{"formula": "NiCl₂O₈ bilayer", "xc": "r2SCAN+rVV10", "remark": "this method failed a lab check: normal stiffness", "perpendicular interlayer spring constant per unit area (k⊥) [GPa/nm]": 40.9}
{"formula": "RhBr₃ bilayer", "xc": "r2SCAN+rVV10", "remark": "this method failed a lab check: normal stiffness", "perpendicular interlayer spring constant per unit area (k⊥) [GPa/nm]": 48.8}
{"formula": "FeTe bilayer", "xc": "r2SCAN+rVV10", "perpendicular interlayer spring constant per unit area (k⊥) [GPa/nm]": 39.7, "shear-mode force constant per unit area [GPa/nm]": 27.6, "vdW gap between facing atomic planes [Å]": 3.18}
{"formula": "bilayer SiP2S6", "xc": "r2SCAN+rVV10", "perpendicular interlayer spring constant per unit area (k⊥) [GPa/nm]": 58.3, "shear-mode force constant per unit area [GPa/nm]": 12.2, "vdW gap between facing atomic planes [Å]": 3.25}
{"formula": "VO(OH)₂ bilayer", "xc": "r2SCAN+rVV10", "remark": "this method failed a lab check: normal stiffness", "perpendicular interlayer spring constant per unit area (k⊥) [GPa/nm]": 258.7}
{"formula": "Cu₂Cl(OH)₃ bilayer", "xc": "r2SCAN+rVV10", "remark": "this method failed a lab check: normal stiffness", "perpendicular interlayer spring constant per unit area (k⊥) [GPa/nm]": 137.4}
{"formula": "Ti₂PTe₂ bilayer", "xc": "r2SCAN+rVV10", "perpendicular interlayer spring constant per unit area (k⊥) [GPa/nm]": 47.8, "shear-mode force constant per unit area [GPa/nm]": 15.6, "vdW gap between facing atomic planes [Å]": 3.43}